Calculated properties

At the DFT-r2SCAN level, lanthanum gallium nitride (La2GaN2) [P2_1/m] shows a cell volume (10 atoms) of 184.2 Å³.